Pt<sub>8</sub>CrW<sub>3</sub> in Fmmm, double counting: fixed, bands: r2scan, kelvin: 600; r²SCAN+DMFT at 600 K with a fixed double counting; proportion of states on the magnetic ions at the poorer edge of the DMFT band gap, defined as 0 if the gap is absent or set by a broad band: 0.00 %
ZnCaGe in P-6m2, mobile electrons; r²SCAN+SOC (remark: The undoped crystal's own electrons and holes change the coefficient by 10 μV/K or more up to 10²¹ per cm³ at 300 K, up to 10²¹ at 600 K and up to 10²¹ at 900 K, and the second set's often at heavier doping and lower temperature too. Those values, of which some even have their sign reversed, hang on the overlap, and on giving electrons and holes the same relaxation time. r2SCAN can close a real gap. HSE06 gives these bands no gap); S at carrier concentration 1e+18 cm⁻³ and T = 300 K: -10 μV K⁻¹; S at carrier concentration 1e+19 cm⁻³ and T = 300 K: -10 μV K⁻¹; S at carrier concentration 1e+20 cm⁻³ and T = 300 K: -10 μV K⁻¹
ScY<sub>3</sub>Ca<sub>4</sub>Te<sub>8</sub> in R-3m; r²SCAN+rVV10; Ca 3d partial density of states at the Fermi level per eV per Ca atom: 0.28; Y 4d partial density of states at the Fermi level per eV per Y atom: 1.03; Sc 3d partial density of states at the Fermi level per eV per Sc atom: 1.81; Te 5s partial density of states at the Fermi level per eV per Te atom: 0.004; Te 5p partial density of states at the Fermi level per eV per Te atom: 0.061
Zr<sub>2</sub>S<sub>3</sub> in C2/m; r2SCAN; 4d orbital population per Zr atom (occupied states): 2.9; 3p orbital population per S atom (occupied states): 4.6; E<sub>F</sub>-referenced center of mass of the occupied S 3p partial DOS: -4.48 eV
NpRb<sub>2</sub>O<sub>2</sub>F<sub>4</sub> in C2/m; r²SCAN+U; electric field gradient V<sub>zz</sub> at Rb: -2.28 ×10²¹ V/m²; quadrupole asymmetry parameter for rubidium: 0.53; absolute value of the nuclear quadrupole coupling constant of rubidium: 7.36 MHz; highest Rb NQR frequency: 3.85 MHz; electric field gradient V<sub>zz</sub> at O: 3.10 ×10²¹ V/m²; quadrupole asymmetry parameter for oxygen: 0.04
Nb<sub>4</sub>HfC<sub>5</sub> in R-3m; HSE06 (remark: doubtful: it includes the strain energy of another functional's geometry); formation energy: -0.80 eV atom⁻¹
amorphous Ge<sub>48</sub>Te<sub>20</sub>Se<sub>32</sub>; r2SCAN (remark: a learned potential made the glass); static relative permittivity: 24.279
Rb2VO3 in Cmcm; HSE06; computed energy band gap: 3.47 eV
Ba4CaCu2Cr4F28 in C2; HSE06; computed minimum direct band gap: 1.38 eV
Bi<sub>3</sub>LiO<sub>4</sub>At<sub>2</sub> in Amm2; r²SCAN+SOC; r2SCAN gap with SOC: 0.65 eV
CeOS in P4/nmm; r²SCAN shifted to the HSE06 gap; computed offset of the absorption onset above the band gap: 0.10 eV; direct absorption edge (α = 10 μm⁻¹): 1.27 eV; direct optical absorption coefficient α at λ = 589 nm: 43 per μm; ideal PCE at 0.5 μm absorber thickness (direct transitions only): 28.1 %
amorphous Hf69Si31 oxide; r²SCAN+rVV10 (remark: a learned potential made the glass); average BEC of Hf: 4.82 e; average BEC of O: -2.21 e; average BEC of Si: 3.52 e
YP<sub>7</sub> in P2<sub>1</sub>/c, mobile electrons; r²SCAN+SOC (remark: The undoped crystal's own electrons and holes change the coefficient by 10 μV/K or more up to 10¹⁸ per cm³ at 600 K and up to 10¹⁹ at 900 K, and the second set's often at heavier doping and lower temperature too. Those values hang on the gap, and on giving electrons and holes the same relaxation time. r2SCAN usually makes a gap too narrow. HSE06 gives these bands a gap of 1.14 eV); S at carrier concentration 1e+18 cm⁻³ and T = 600 K: -614 μV K⁻¹; S at carrier concentration 1e+19 cm⁻³ and T = 600 K: -438 μV K⁻¹; S at carrier concentration 1e+20 cm⁻³ and T = 600 K: -243 μV K⁻¹; S at carrier concentration 1e+21 cm⁻³ and T = 600 K: -75 μV K⁻¹
TiS in P63/mmc; PBEsol; mass per unit volume: 4.65 g/cm3; E<sub>compound</sub> − E<sub>competing</sub> phases: 50 meV/atom; DOS at E<sub>F</sub>: 0.64 per eV per atom; vs measured: density = 4.46 g/cm³ (hexagonal, theoretical density)
La3BO3N2 in Pnma; r2SCAN; energy offset between the first and second valence bands: 0.00 eV
MoW<sub>4</sub>Nb<sub>3</sub> in P4/mmm; r2SCAN; nearest-neighbour W–Mo distance: 2.75 Å; nearest-neighbour Nb–W distance: 2.78 Å